Compound & Symmetry & Theory & Result \\
\hline
LiScNbCoCu₂Al₃ & Pm, monoclinic & GGA-PBEsol & cell volume 133.9 Å³; number of formula units Z 1; volume per atom 14.87 Å³ \\
Hf2Cr3Ru & P63/mmc & GGA-PBE & unit cell volume 182.2 Å³; number of atoms in the cell 12 \\
VB2 & R-3m & mBEEF & volume of the unit cell (hexagonal axes) 148.2 Å³; number of atoms in the cell 18 \\
Np(SeO₃)₂ & P2₁/c, monoclinic & r2SCAN meta-GGA & unit-cell volume 531.7 Å³; number of atoms in the cell 36 \\
niobium silicide NbSi & P2₁3, cubic & HSE06 hybrid DFT & unit cell volume (8 atoms) 126.7 Å³ \\
Fe₆Ga₂Al intermetallic & C2/m, monoclinic & r2SCAN meta-GGA & unit cell volume (18 atoms) 225.6 Å³; volume per atom 12.53 Å³ \\
C7H6Cl2N4 & P21/c & r2SCAN+rVV10 & unit cell volume (76 atoms) 866.4 Å³ \\
Hg₄SSeTe₂ & P3m1, trigonal & TM & unit cell volume 248.6 Å³; number of atoms in the cell 8; volume per atom 31.07 Å³ \\
magnesium zinc sulfide MgZnS₂ & R3m, rhombohedral & PET-OMAD-S+D3(BJ) (machine-learned potential) & cell volume (hexagonal axes) 242.8 Å³; number of formula units Z 3; volume per atom 20.24 Å³ \\
SiGe & R-3m, rhombohedral & DFT-LDA & volume of the conventional unit cell (hexagonal axes, 12 atoms) 251.5 Å³; volume per atom 20.96 Å³ \\
titanium gallium carbide Ti₃GaC & P4/mbm, tetragonal & r2SCAN meta-GGA & unit cell volume 142.3 Å³; number of formula units Z 2 \\
LaPdGaAl₂ intermetallic & Imm2, orthorhombic & r2SCAN meta-GGA & unit-cell volume 202.8 Å³; number of formula units Z 2; volume per atom 20.28 Å³ \\
BaLaAg2Zn2 & P-3m1 & r2SCAN+SOC & cell volume V (6 atoms) 158.0 Å³; volume per atom 26.34 Å³ \\
Ba4Ga3Ge & Pmm2 & MACE-MPA-0 (machine-learned potential) & volume of the conventional unit cell (8 atoms) 282.4 Å³ \\
ZrPd₆Zn intermetallic & P4/mmm, tetragonal & r2SCAN meta-GGA & conventional cell volume (8 atoms) 122.7 Å³ \\
TiW₂Mn₂ intermetallic & R-3m, rhombohedral & r2SCAN meta-GGA & cell volume V (hexagonal axes, 15 atoms) 217.7 Å³; volume per atom 14.51 Å³ \\